r2SCAN+U predicts that AgFeO2 (space group C2/c) (T/K = 300) has a κ_lat of 8.3 W/mK, a lattice thermal conductivity κl in the absence of isotopic disorder of 8.3 W/mK, a lattice thermal conductivity κL for 100 nm grains of 7.0 W/mK, a lattice heat diffusivity of 3.0 mm²/s, a heat capacity at constant volume (Cv) of 2.77 MJ/(m³ K) and an anharmonic linewidth/frequency (heat-capacity-weighted, %) of 3.0. r2SCAN+rVV10 predicts that RbNaBeI4 (space group P21/m) has an EFG Vzz (Rb) of -1.60 ×10²¹ V/m², a η of the EFG at Rb of 0.73, an absolute value of eQV_zz/h at the rubidium nucleus of 5.16 MHz, a highest-frequency Rb NQR line of 2.80 MHz, an EFG Vzz (Na) of -0.41 ×10²¹ V/m² and a η of the EFG at Na of 0.66. DFT (r2SCAN) predicts that RbTi2(PO4)3 (space group R-3c) (T/K = 300) has a phononic part of the thermal conductivity for heat flow along the crystallographic a axis of 2.0 W/mK, a phonon thermal conductivity along b of 2.0 W/mK and a lattice thermal conductivity along [001] of 2.5 W/mK. DFT (r2SCAN) predicts that La2NHTe (space group I-4m2) has an average electron effective mass of 0.57 mₑ. DFT (r2SCAN) predicts that a neutral silver-on-selenium antisite (next to 1 Ag and 3 Mo) in Chevrel-phase Mo6AgSe8 (30-atom simulation cell) has a mean radial displacement of the defect's first coordination shell (positive outward) of 0.102 Å and a largest displacement of a host atom of 1.206 Å. DFT (r2SCAN) gives CdZnSeS (space group P3m1) an EFG Vzz (Se) of -0.40 ×10²¹ V/m², a η of the EFG at Se of 0.00, an EFG Vzz (S) of 1.43 ×10²¹ V/m², a η of the EFG at S of 0.00, an absolute value of eQV_zz/h at the sulfur nucleus of 2.40 MHz and a highest-frequency S NQR line of 1.20 MHz. HSE12s+SOC predicts that Na5BiF8 (space group C2/m) has a calculated VBM–CBM gap of 5.66 eV. DFT (r2SCAN) predicts that LaTmS3 (space group P21/m) (remark: 4f levels left out) has a band-gap shift per unit pressure of -37.6 meV/GPa, a calculated derivative of the band gap with respect to ln V of 3.01 eV, a calculated hydrostatic deformation potential of the lowest direct gap (dE/d ln V) of 3.01 eV and a bulk modulus of 80.0 GPa. PBEsol+DMFT gives CaMgCu4O6 (space group Pmm2) a long-time d-shell moment in the paramagnet (maximum over sites) of 0.837 μB and a highest instantaneous on-site magnetic moment of the d electrons of 0.931 μB. DFT (r2SCAN) gives ZrPdAu (space group I4mm) a Re εr at 633 nm wavelength of 16 and an imaginary part of the dielectric constant at a wavelength of 633 nm of 14. r2SCAN+rVV10 with HSE06 band edges gives Na on Ca's site in LiCaYBr6 (space group P-31c) (in the growth that favours it most) (remark: further charges may be stable) a formation energy at the VBM for charge state +1 of 2.15 eV, a formation energy at the VBM for charge state 0 of 1.51 eV and a formation energy at the VBM for charge state -1 of 2.60 eV. DFT (r2SCAN) predicts that YSc2N3 (space group P-3m1) has a closest Sc–N contact distance of 2.29 Å and a closest Y–N contact distance of 2.38 Å. r2SCAN shifted to the HSE06 gap gives K2Zr(NH2)6 (space group R-3c) a lowest photon energy with direct absorption coefficient α_dir ≥ 1 μm⁻¹ of 4.82 eV, a calculated absorption onset relative to the band gap of 0.18 eV, a lowest photon energy with direct absorption coefficient α_dir ≥ 10 μm⁻¹ of 5.08 eV, a 589 nm absorption coefficient due to k-conserving transitions of 0.00 per μm and an ideal solar cell efficiency for a 0.5 μm thick absorber with direct absorption only of 0.0 %. r2SCAN with HSE06 band edges gives a sulfur-on-indium antisite in Bi3In5S12 (space group C2/m) (Wyck. 2a, frac. coords. 0 0 0) an E_ZPL (electron capture, initial charge 0) of 1.31 eV, an E_rel (e⁻ capture at q = 0) of 0.29 eV, an average phonon energy ⟨ħω⟩ for electron trapping at a defect of charge 0 of 28 meV, a classical barrier height Eb for radiationless electron capture at defect charge 0 of 0.87 eV, a photoluminescence peak energy for radiative recombination of a conduction-band electron with the defect in charge state 0 of 1.01 eV and a spectral width of the emission at room temperature (e⁻ capture, initial q = 0) of 0.30 eV. r2SCAN+U gives Na2MoReO6 (space group P21/c) an EFG Vzz (Na) of -0.57 ×10²¹ V/m², a η of the EFG at Na of 0.87, an absolute value of eQV_zz/h at the sodium nucleus of 1.43 MHz, a highest-frequency Na NQR line of 0.799 MHz, an EFG Vzz (Mo) of 0.59 ×10²¹ V/m² and a η of the EFG at Mo of 0.47. DFT (r2SCAN) gives Zr2CoAu3 (space group P4mm) a calculated VBM–CBM gap of 0.00 eV. DFT (r2SCAN) gives Ba4Nb2TeO12 (space group R3m) a band-gap shift per unit pressure of 20.9 meV/GPa, a calculated derivative of the band gap with respect to ln V of -2.24 eV, a calculated hydrostatic deformation potential of the lowest direct gap (dE/d ln V) of -2.48 eV and a bulk modulus of 108 GPa. DFT (r2SCAN) gives glassy W0.67N0.33 (remark: a learned potential made the glass) a volumetric mass density of 15.9 g cm⁻³. DFT (r2SCAN) predicts that LaZn2 (space group P6/mmm) has a crystal density of 6.53 g cm⁻³, a cohesive energy Ec of 2.66 eV per atom and a DOS at EF of 0.916 per eV per atom. DFT (r2SCAN) gives Mg2Ni3Sb (space group R-3m) a Ni 3d PDOS at EF (states/eV/Ni atom) of 0.57, a Sb 5s PDOS at EF (states/eV/Sb atom) of 0.072 and a Sb 5p PDOS at EF (states/eV/Sb atom) of 0.35. r2SCAN+U predicts that Mn2SiF8 (space group C2/m) has an energy above the convex hull of 43 meV atom⁻¹ and a crystal density of 3.97 g cm⁻³. DFT (r2SCAN) predicts that LuNi2O4 (space group Fd-3m) has an atomic volume of 11.2 Å³ per atom. DFT (r2SCAN) gives YbFeB4 (space group Pbam) an atomic volume of 9.2 Å³ per atom. DFT (r2SCAN) predicts that AgCd2GaSe2S2 (space group Cm) has an average static dielectric constant of 10.8, an average polar phonon energy of 26 meV and an average phonon energy of 19 meV. DFT (r2SCAN) predicts that Mg5NiAg4 (space group P4/mmm) has an atomic volume of 17.2 Å³ per atom. r2SCAN+rVV10 gives AsSBr (space group P21/c) (T/K = 600) a phonon thermal conductivity along b of 0.72 W/mK. DFT (r2SCAN) gives Mg2Ga4Al (space group I4/mmm) an EFG Vzz (Mg) of -0.15 ×10²¹ V/m², a η of the EFG at Mg of 0.36, an absolute value of eQV_zz/h at the magnesium nucleus of 0.738 MHz, a highest-frequency Mg NQR line of 0.216 MHz, an EFG Vzz (Ga) of 3.49 ×10²¹ V/m² and a η of the EFG at Ga of 0.72. r2SCAN + SOC gives electrons in the conduction band of ZnAl2Se3S (space group P1) a Seebeck coefficient at room temperature and a carrier concentration of 1e+18 cm⁻³ of -319 uV/K, a Seebeck coefficient at room temperature and a carrier concentration of 1e+19 cm⁻³ of -142 uV/K and a Seebeck coefficient at room temperature and a carrier concentration of 1e+20 cm⁻³ of -46 uV/K. DFT (r2SCAN) predicts that SrPdCuZn (space group R3m) has an interband part of Im ε(ω) at a photon energy of 3 eV of 5.2 and an interband part of Im ε(ω) at a photon energy of 5 eV of 3.2. DFT (r2SCAN) gives the (103) surface of PbFCl-type PrOCl (space group P4/nmm) (ending in Cl over PrO, from the bulk band edges) (remark: 4f levels left out) a surface ionization potential of 6.51 eV. DFT (r2SCAN) predicts that CuAgP4 (space group P21) has a crystal density of 4.70 g cm⁻³, a formation energy ΔEcp relative to the most competing phases of 24 meV atom⁻¹ and a cohesive energy Ec of 3.48 eV per atom. DFT (r2SCAN) predicts that Ba6Sr12Ca (space group R-3) has a Ba 5d PDOS at EF (states/eV/Ba atom) of 1.08, a Sr 4d PDOS at EF (states/eV/Sr atom) of 0.59 and a Ca 3d PDOS at EF (states/eV/Ca atom) of 0.58.